{"compound": "Ca₂Pt₇Al₁₂", "space_group": "P6̄", "method": "r²SCAN", "nearest neighbours (Pt–Al) [Å]": 2.51, "nearest neighbours (Ca–Pt) [Å]": 3.16, "nearest neighbours (Ca–Al) [Å]": 3.20}
{"compound": "Ca₂SnSe₄", "space_group": "Pbam", "method": "r2SCAN+rVV10", "nearest neighbours (Sn–Se) [Å]": 2.62, "nearest neighbours (Ca–Se) [Å]": 2.93}
{"compound": "Mg₂CdTeSe₂", "space_group": "Cmc2₁", "method": "r2SCAN+rVV10", "nearest neighbours (Mg–Se) [Å]": 2.57, "nearest neighbours (Cd–Se) [Å]": 2.66, "nearest neighbours (Mg–Te) [Å]": 2.78}
{"compound": "SrCa₂Cu₂Ge₂", "space_group": "R3̄m", "method": "r²SCAN", "nearest neighbours (Cu–Ge) [Å]": 2.56, "nearest neighbours (Ca–Ge) [Å]": 2.91, "nearest neighbours (Sr–Cu) [Å]": 3.36}
{"compound": "Zr₅Co₃", "space_group": "P6₃/mcm", "method": "r²SCAN", "nearest neighbours (Zr–Co) [Å]": 2.67}
{"compound": "Tl₂Sc₂PaS₆", "space_group": "C2/m", "method": "r2SCAN+rVV10", "nearest neighbours (Sc–S) [Å]": 2.60, "nearest neighbours (Pa–S) [Å]": 2.72, "nearest neighbours (Tl–S) [Å]": 3.16}
{"compound": "K₃PrPm₂O₆", "space_group": "C2/m", "method": "r²SCAN", "nearest neighbours (Pm–O) [Å]": 2.40, "nearest neighbours (Pr–O) [Å]": 2.43, "nearest neighbours (K–O) [Å]": 2.81}
{"compound": "Tl₁₂PoS₅", "space_group": "C2/m", "method": "r2SCAN+rVV10", "nearest neighbours (Tl–S) [Å]": 2.90, "nearest neighbours (Tl–Po) [Å]": 3.23}